Calculated properties

Formula & Space group & Method & net spin moment [μB per atom] \\
\hline
intermetallic Li₂CuSn₂ & #141 & r2SCAN & 0.00 \\
GaTi₂N MAX phase & - & r2SCAN & 0.00 \\
intermetallic Y₂Pt₂In & #127 & r2SCAN & 0.00 \\
Cr2Th3P2O4 & I4/mmm & r2SCAN & 0.00 \\